Calculated properties

## IrPt2Ag (R-3m)
DFT-r2SCAN results
theoretical E_g (with SOC): 0.00 eV

## MgPdTe (F-43m, cubic)
DFT-HSE06 results
theoretical E_g (with SOC): 0.00 eV

## Gd3YMo6O24 (P1, triclinic)
DFT-HSE06 results
theoretical E_g (with SOC): 4.68 eV

## Rb2UPuSe4 (P2/m, monoclinic)
r²SCAN+rVV10 results
theoretical E_g (with SOC): 0.00 eV

## TaRu5 (Cmmm)
DFT-r2SCAN results
theoretical E_g (with SOC): 0.00 eV

## Cs2TeBr (Cmcm, orthorhombic)
DFT-HSE06 results
theoretical E_g (with SOC): 0.00 eV

## La2RuPt (P4/mmm, tetragonal)
DFT-r2SCAN results
theoretical E_g (with SOC): 0.00 eV

## TaRhPd (I4mm)
DFT-r2SCAN results
theoretical E_g (with SOC): 0.00 eV

## Cd0.938Sr0.062S (P63mc, hexagonal), random solid solution
DFT-HSE06 results
theoretical E_g (with SOC): 2.30 eV

## Hf2Pd3Cu4 (C2/m)
DFT-r2SCAN results
theoretical E_g (with SOC): 0.00 eV

## Ru2HfSb (P4/mmm)
DFT-r2SCAN results
theoretical E_g (with SOC): 0.00 eV

## IrPd5Zn6 (Cmmm, orthorhombic)
DFT-r2SCAN results
theoretical E_g (with SOC): 0.00 eV

## BaTa4S8 (P-1, triclinic)
r²SCAN+rVV10 results
theoretical E_g (with SOC): 0.00 eV

## TiS2 (P63/mmc, hexagonal)
DFT-HSE06 results
theoretical E_g (with SOC): 0.55 eV
expt.: TiS2 (P-3m1): band gap = 0.2 eV (approximate, degenerate semiconductor)

## Pd8GaSb2 (C2/m, monoclinic)
DFT-r2SCAN results
theoretical E_g (with SOC): 0.00 eV

## LaY2Mg3Ir2Pd (Amm2, orthorhombic)
DFT-r2SCAN results
theoretical E_g (with SOC): 0.00 eV